Calculated properties

When TaNb₁₂Al₃ (Pmmm) is calculated with DFT (r2SCAN), the volume per atom is 17.6 A^3/atom. When Sr₇Sn(BO₃)₆ (R3̄) is calculated with r2SCAN shifted to the HSE06 gap, the refractive index extrapolated to infinite wavelength is 1.70, the high-frequency relative permittivity is 2.88, the refractive index n (λ = 589 nm) is 1.71, the zero-frequency electronic birefringence Δn(0) is 0.002, the birefringence Δn at 589 nm is 0.002 and the Abbe number V_d is 62. When GaICl (C2/m) is calculated with r2SCAN+rVV10, the m_e* (DOS) is 2.0 m_e, the effective DOS N_c (T = 300 K) is 7.1e+19 cm^-3, the energy separation to the next conduction band is 1.00 eV, the m_h* is 1.0 m_e, the hole density-of-states effective mass is 1.4 m_e and the valence band effective density of states N_v at room temperature is 4.2e+19 cm^-3. When CeHfV2O6 (P1) is calculated with r2SCAN+U shifted to the HSE06 gap, the index of refraction at 66° to the b-axis for a wavelength of 589 nm is 2.21, the 589 nm refractive index along an indicatrix axis inclined at 10° to a is 2.40 and the n (λ = 589 nm, E at 24° to c) is 2.71. We ran DFT (r2SCAN) on CaSc₂AlO (P4/mmm) and found that its principal EFG component V_zz at the Ca site is -1.25 ×10²¹ V/m², its Ca quadrupolar asymmetry parameter η_Q is 0.00, its Ca quadrupolar coupling magnitude is 1.23 MHz, its Ca NQR frequency ν_NQR (highest line) is 0.264 MHz, its principal EFG component V_zz at the Sc site is 2.70 ×10²¹ V/m² and its Sc quadrupolar asymmetry parameter η_Q is 0.97. When 2L-LaAgP₂Se₆ is calculated with r2SCAN+rVV10 (remark: this method failed a lab check: work of separation), the ideal work of separation is 0.264 J m-2. When CaHg₃As₆O₁₈Br₂ (P1) is calculated with r2SCAN+rVV10, the formation energy per atom is -1.36 eV/atom. We ran rVV10 on C₁₂H₁₂N₂S₂ (P1̄) (external pressure of 3 GPa) and found that its volume per atom is 8.8 A^3/atom. When Fe₂O(BO₃) (Pmc2₁) is calculated with r2SCAN+U shifted to the HSE06 gap, the refractive index extrapolated to infinite wavelength is 2.46, the high-frequency relative permittivity is 6.03, the refractive index n (λ = 589 nm) is 1.88, the zero-frequency electronic birefringence Δn(0) is 0.848, the birefringence Δn at 589 nm is 0.755 and the photon energy hν at the 1 per micron onset of direct absorption is 0.77 eV. When Al₀.₅₇Si₀.₃₃Y₀.₁O₁.₆₆₅ glass is calculated with r2SCAN with HSE06's shift (remark: a learned potential made the glass), the computed Tauc bandgap E_g is 6.118 eV and the n(633 nm) is 1.641. When interstitial H in kyawthuite (BiSbO4) (C2/c) (in the growth that favours it most) is calculated with r2SCAN with HSE06 band edges, the defect formation energy of the +1 charge state for E_F at the valence band edge is -2.18 eV and the defect formation energy of the -1 charge state for E_F at the valence band edge is 6.01 eV. When holes in MgZn₂BeO₄ (I4̄2m) is calculated with r2SCAN + spin-orbit coupling, the Seebeck coefficient S at room temperature and doping concentration 1e+18 cm⁻³ is 655 μV/K, the Seebeck coefficient S at room temperature and doping concentration 1e+19 cm⁻³ is 457 μV/K, the Seebeck coefficient S at room temperature and doping concentration 1e+20 cm⁻³ is 264 μV/K and the Seebeck coefficient S at room temperature and doping concentration 1e+21 cm⁻³ is 108 μV/K. When Ba2Sn4Bi5 (C2/m) is calculated with r2SCAN+rVV10, the DOS at E_F with SOC is 0.52 per eV per atom. We ran r2SCAN+U on K₂TaWO₆ (Fm3̄m) and found that its size of the spin moment per tungsten atom with spin-orbit interaction included is 0.33 μ_B. When CePa₄N₅ (R3̄m) is calculated with DFT (r2SCAN), the volume per atom is 15.3 A^3/atom. When Ba4Zr3O10 (I4/mmm) is calculated with DFT (r2SCAN), the energy separation between the two highest valence bands is 0.00 eV.